Calculated properties

tetragonal La₂GeMoO₈ [I-4]
functional: r2SCAN
elastic constant C16: -32.0 GPa

monoclinic InSbO₄ [P2₁/c], at 600 K
functional: r2SCAN
median free path ℓ of the phonons that carry heat: 26 nm
median speed of heat-carrying phonons: 3.4 km s⁻¹
median phonon scattering time for heat-carrying modes: 7.6 ps

monoclinic Sn₃Ni₂Sr₃ [C2/m]
functional: r2SCAN
elastic constant C44: 22.2 GPa
elastic constant C55: 9.2 GPa
elastic constant C66: 35.0 GPa
elastic constant C15: 2.6 GPa
elastic constant C25: -2.3 GPa
elastic constant C35: -1.5 GPa

tetragonal Ni₄ScP₂ [P4₂/mnm]
functional: r2SCAN
worst-axis ρ0λ: 19.3 ×10⁻¹⁶ Ω m²

monoclinic CuRbTe [C2/m]
functional: HSE06
computed Eg (direct): 1.55 eV
computed band gap with SOC: 1.42 eV
computed minimum direct band gap with spin-orbit coupling: 1.50 eV

orthorhombic RhCdKF₆ [Imma]
functional: r2SCAN shifted to the HSE06 gap
refractive index n along [100] at λ = 589 nm: 1.55
refractive index along the b axis at 589 nm: 1.64
nc(589 nm): 1.55

tetragonal W₅MoSi₂ [P-4m2]
functional: PET-OMat-S (machine-learned potential)
polycrystalline transverse sound velocity: 3.162 km s⁻¹
θD from the mean sound velocity: 424.1 K

orthorhombic N₂H₈PO₃F [Pna2₁]
functional: r2SCAN+rVV10
spontaneous electric polarisation (Ps): 5.9 μC/cm2
switching energy barrier ΔE (upper limit): 18.7 meV atom⁻¹
polar well depth ΔE per atom (upper bound): 18.7 meV atom⁻¹
upper limit of the intrinsic coercive field: 95.1 MV/cm
nonpolar reference energy per atom above the polar state: 18.7 meV atom⁻¹

stetindite (CeSiO₄), v_Ce center, in the growth that favours it most
functional: r2SCAN with HSE06 band edges
defect formation energy at mid-gap: 8.23 eV

tetragonal CoFr₃Br₅ [I4/mcm]
functional: r2SCAN+U+rVV10
electron density-of-states effective mass: 8.2 m₀
conduction band effective density of states Nc at 300 K: 5.9e+20 cm⁻³
splitting between the lowest CB and the next like-spin CB: 0.00 eV
absolute energy difference between the majority- and minority-spin conduction band edges: 1.14 eV
effective mass (holes): 3.3 m₀
m*_DOS,h: 7.7 m₀

SiO(SO3) [P21/c]
functional: r2SCAN+rVV10
crystallographic density Dx: 2.50 g/cc
decomposition energy ΔEd (compound minus competing phases): 88 meV atom⁻¹
crystal binding energy relative to isolated atoms: 5.16 eV/atom

triclinic C₄H₅N₃O₂ [P1], at 1.5 GPa
functional: HSE06+D3(BJ)
computed bandgap: 3.4 eV